DFT results

tetragonal WSi2 (space group I4/mmm) was studied in r2SCAN meta-GGA, where its cell volume V equals 80.25 Å³ and its number of atoms in the cell equals 6.
Within DFT (PBE), Ca2Zn2S3Se (space group P3m1) is found to have a cell volume V (8 atoms) of 210.0 Å³.
AgLi$_2$SbBr$_6$ (space group Fm$\bar{3}$m) was studied in DFT (PBEsol), where its cell volume V equals 1307 Å³ and its number of atoms in the cell equals 40.
Ag$_5$YBa$_2$S$_6$ (space group C2/m) was studied in DFT (PBEsol), where its cell volume V (28 atoms) equals 619.3 Å³.
Within r2SCAN meta-GGA, Y$_6$N$_3$S$_2$O (space group C2/m) is found to have a cell volume V (24 atoms) of 398.8 Å³.
AlMgAgS$_3$ (space group Cc) was studied in r²SCAN+rVV10, where its cell volume V equals 518.6 Å³ and its number of atoms in the cell equals 24.
Within DFT-LDA, NbSi (space group Cmmm) is found to have a cell volume V (Z = 2) of 60.86 Å³.
GaCuF$_6$ (space group P321) was studied in DFT (PBE), where its cell volume V (Z = 2) equals 181.9 Å³ and its volume per atom equals 11.37 Å³.